SiTe, Ga substituting for Si in a sheet, 1 in 18 by r2SCAN+D3(BJ)-ATM (remark: doubtful) -> workfunction 4.52 eV
Ti4Au3N2 (0001) [#194] by r2SCAN meta-GGA -> workfunction 4.22 eV